Calculated properties

With DFT-PBEsol, we obtain for orthorhombic As2CrPd3 in #72 a volume of 15.1 Å³/atom.

With r2SCAN+U, we obtain for a random alloy of YTi0.875V0.125O3 in Pnma a volume of 11.6 Å³/atom.